## Pd2S3 (Pmmn)
r²SCAN+D3(BJ) results
unit-cell volume (10 atoms): 210.7 Å³
volume per atom: 21.07 Å³

## V6O13 (C2/m)
optB86b-vdW results
unit cell volume: 433.2 Å³
number of formula units Z: 2

## Co6Cu3AlIn2 (C2/m)
r2SCAN meta-GGA results
remark: doubtful
volume of the conventional unit cell (Z = 2): 309.9 Å³

## α-Ti (P63/mmc)
PET-OMAD-S (machine-learned potential) results
volume of the conventional unit cell (2 atoms): 33.43 Å³

## TiCrPt6 (P63/mmc)
r2SCAN meta-GGA results
volume of the conventional unit cell (Z = 2): 239.5 Å³

## In2Ga2S2TeSe (P31m)
PET-MAD-S 1.6+D3(BJ) (machine-learned potential) results
volume of the unit cell: 642.0 Å³
number of formula units Z: 3

## NiTe2 (P63/mmc)
rVV10 results
unit cell volume: 149.3 Å³
number of atoms in the cell: 6

## CaV2O5 (Pmmn)
r²SCANh results
volume of the conventional unit cell: 198.6 Å³
number of atoms in the cell: 16

## MnFeNi2 (P4mm)
PET-OMat-S (machine-learned potential) results
conventional cell volume (4 atoms): 44.33 Å³

## BaWN3 (C2/m)
r2SCAN meta-GGA results
unit cell volume: 337.6 Å³
number of atoms in the cell: 20

## K5PtAgO2 (P4/mmm)
SevenNet-0 (machine-learned potential) results
unit-cell volume (Z = 1): 269.5 Å³

## CdZn3SeSTe2 (Cm)
GGA-PBE results
unit-cell volume: 432.2 Å³
number of formula units Z: 2
volume per atom: 27.01 Å³

## hexagonal NbB2
r2SCAN meta-GGA results
cell volume V (Z = 1): 27.70 Å³
volume per atom: 9.232 Å³

## Ti28Al8C21 (P-3)
DFT-LDA results
volume of the conventional unit cell: 655.5 Å³
number of formula units Z: 1

## IrPdZnSn (I-4m2)
SevenNet-0 (machine-learned potential) results
unit cell volume (Z = 2): 128.1 Å³

## AuLi3 (P4/mmm)
GGA-PBE results
cell volume V (4 atoms): 78.87 Å³
volume per atom: 19.72 Å³